r2SCAN+rVV10 gives α-W(111) with an orthorhombic ZrPtGe(001) overlayer an ideal work of separation of 4.42 J m⁻², a closest atomic contact across the interface of 2.51 Å and a contact potential of 0.470 eV.
r2SCAN+rVV10 gives bcc V(100) with a monoclinic TaAs2(20-1) overlayer an ideal work of separation of 3.51 J m⁻², a closest atomic contact across the interface of 2.40 Å and a contact potential of 1.54 eV.
r2SCAN+rVV10 gives CaFe2O4-type SrY2O4(001) with a cubic MgAg(100) overlayer (remark: this method failed a lab check: work of separation) an ideal work of separation of 1.24 J m⁻².
r2SCAN+rVV10 gives α-Mg3Sb2(0001) with a rhombohedral LaCuO3(01-12) overlayer (remark: this method failed a lab check: work of separation) an ideal work of separation of 4.33 J m⁻².
r2SCAN+rVV10 gives rutile RuO2(110) with a hexagonal Mg(10-10) overlayer an ideal work of separation of 3.34 J m⁻², a closest atomic contact across the interface of 1.90 Å and a contact potential of -1.83 eV.
r2SCAN+rVV10 gives R-3m Bi2GeTe4(0001) on Pnma BiF3(100) an ideal work of separation of 0.34 J m⁻², a closest atomic contact across the interface of 3.27 Å and a dipole-induced potential shift at the interface of -0.24 eV.
r2SCAN+rVV10 predicts that γ-Bi2MoO6(110) with a TiO2(100) [P4_2/mnm] overlayer has an ideal work of separation of 0.688 J m⁻², a closest atomic contact across the interface of 1.79 Å and a dipole-induced potential shift at the interface of 1.18 eV.
r2SCAN+rVV10 gives TiSi2(001) [Fddd] with a hexagonal Ti2InN(0001) overlayer an ideal work of separation of 4.40 J m⁻², a closest atomic contact across the interface of 2.45 Å and a contact potential of 1.19 eV.
r2SCAN+rVV10 gives cubic ZrOS(110) with a cubic antiperovskite Ca3PN(110) overlayer an ideal work of separation of 1.25 J m⁻², a closest atomic contact across the interface of 1.90 Å and a dipole-induced potential shift at the interface of -2.05 eV.
r2SCAN+rVV10 predicts that I41/amd Sn(101) on Pnnm PtGe2(110), fit 3 has an ideal work of separation of 1.16 J m⁻², a closest atomic contact across the interface of 2.67 Å and a contact potential of -0.372 eV.
r2SCAN+rVV10 predicts that cubic Rb2SnCl6(111) with a zircon-type CaCrO4(100) overlayer has an ideal work of separation of 0.41 J m⁻², a closest atomic contact across the interface of 2.79 Å and a dipole-induced potential shift at the interface of 0.86 eV.
r2SCAN+rVV10 predicts that cubic Ar(100) with an orthorhombic Rb2PtS2(001) overlayer has an ideal work of separation of 0.134 J m⁻², a closest atomic contact across the interface of 3.55 Å and a dipole-induced potential shift at the interface of -0.0366 eV.
r2SCAN+rVV10 gives cubic CaO(100) with a tetragonal Nb3Si2(100) overlayer (remark: this method failed a lab check: work of separation) an ideal work of separation of 2.02 J m⁻².
r2SCAN+rVV10 gives Au(001)/ZrSiO4(101) (remark: this method failed a lab check: a work of adhesion's change between two substrates) an ideal work of separation of 0.92 J m⁻², an effective work of adhesion min(W_sep, 2γ_metal) of 0.92 J m⁻² and a Young's contact angle of 110 degrees.
r2SCAN+rVV10 predicts that Ir(001)/Y2O3(110) (remark: this method failed a lab check: a work of adhesion's change between two substrates) has an ideal work of separation of 2.06 J m⁻², an effective work of adhesion min(W_sep, 2γ_metal) of 2.06 J m⁻² and a Young's contact angle of 115 degrees.
r2SCAN+rVV10 gives Fd-3m TiW(100) [bcc (100)] on Fm-3m HoS(100) an ideal work of separation of 1.91 J m⁻², a closest atomic contact across the interface of 2.44 Å and a contact potential of 1.79 eV.